Calculated properties

When mobile electrons in Cs₃CdCl₅ (I4/mcm) is calculated with r2SCAN+SOC, the thermopower at 300 K for a doping level of 1e+18 cm⁻³ is -420 μV K⁻¹, the thermopower at 300 K for a doping level of 1e+19 cm⁻³ is -229 μV K⁻¹, the thermopower at 300 K for a doping level of 1e+20 cm⁻³ is -78 μV K⁻¹ and the thermopower at 300 K for a doping level of 1e+21 cm⁻³ is -12 μV K⁻¹.

We ran HSE06 on a La₃ScO₆(11-20) slab (R-3) (terminated by a half-occupied layer of La over O, from the bulk band edges) and found that its surface ionisation energy is 3.94 eV.

We ran PBEsol on W₂TaNbC₄ (Pmmm) (at the lattice parameters of Ti₂TaNbC₄) and found that its calculated VBM–CBM gap is 0.00 eV.

We ran r2SCAN+rVV10 on PdN₂F₃ (C2/m) and found that its net magnetization is 0.00 μB/atom.

We ran r²SCAN on CdHgBe5S7 (R3m) and found that its static εr is 9.9.

We ran r2SCAN+rVV10 on C₁₂H₁₄N₄O₃ (P-1) and found that its number of electrons in occupied 2p states per N atom is 3.2 and its occupied N 2p band center relative to the valence band maximum is -4.21 eV.

We ran r²SCAN on La₆Cu₃Ni (Amm2) (uniaxial strain ε = +1% along [010]) and found that its average DOS within approximately ±0.2 eV of the Fermi level is 0.965 states/eV per atom, its elastic strain energy is 0.364 meV atom⁻¹ and its uniaxial stress σ (positive in tension) is 0.453 GPa.

When MgZr₂Ge (P4/mmm) is calculated with PBEsol, the lowest Γ-point phonon frequency excluding acoustic modes (imaginary reported as negative) is 137.6 1/cm.

When electrons in SrZrO3 (Cmcm) is calculated with r2SCAN+SOC, the (S²σ/τ)_max at T = 300 K is 9.7 ×10¹⁰ W/(m K² s), the (S²σ/τ)_max at T = 600 K is 33 ×10¹⁰ W/(m K² s) and the (S²σ/τ)_max at T = 900 K is 63 ×10¹⁰ W/(m K² s).

We ran r2SCAN+rVV10 on C₁₂H₂₂O₆Zn (P-1) and found that its shortest H–O bond length is 0.99 angstrom, its shortest H–C bond length is 1.08 angstrom, its shortest C–O bond length is 1.26 angstrom and its shortest Zn–O bond length is 2.03 angstrom.

We ran r2SCAN+rVV10 on Sm₂O₂Te(103) [I4/mmm] grown on Bi₂Te₃(0001) [R-3m] and found that its work of separation W_sep is 0.41 J m-2 and its smallest cross-interface atomic separation is 3.10 angstrom.

We ran HSE06 on K5MnCl8 (Cmmm) and found that its maximum absolute local magnetic moment on Mn (atomic-sphere integration) is 3.77 Bohr magnetons.